First-principles data

(NO2)SbF6 [Cmmm] / HSE06 with spin-orbit coupling / HSE06 VBM valley splitting: 0.000 meV / HSE06 Rashba fraction of the CBM spin texture: 0.00 % / Rashba contribution to the spin texture at the valence band edge (HSE06): 0.00 %